Computed values

Q: What does r²SCAN+rVV10 give for O6 Pa2 V1 (space group C2/m)?
A: The net magnetic moment is 0.00 μB per formula unit.

Q: What does HSEsol give for Ac1 Na1 S2 (space group R-3m)?
A: The net magnetic moment is 0.00 μB per formula unit.

Task: estimate the r²SCAN+rVV10 result for Al2 Li2 S3 Se1 (space group Pc).
Answer: net magnetic moment 0.00 μB per formula unit

Q: What does PBE+U give for Mn1 O8 Te3 Zn1 (space group C2)?
A: The net magnetic moment is 0.00 μB per formula unit.